DFT results

Task: estimate the r2SCAN meta-GGA result for a dilute Co solute in Ta2N (P-31m) (remark: it replaces Ta).
Answer: dissolution energy at saturation 2.15 eV, ΔV on adding the solute -3.2 Å³ per solute atom and solute magnetic moment 1.9 μB